Calculated properties

Within DFT (PBE), Co2Te3 in R-3 (remark: other calculations of this phase find no net moment) is found to have a total magnetization of 0.65 μB per formula unit.
Hg2ZnWO6 in R-3 was studied in r2SCAN meta-GGA, where its net moment m per formula unit equals 0.00 μB.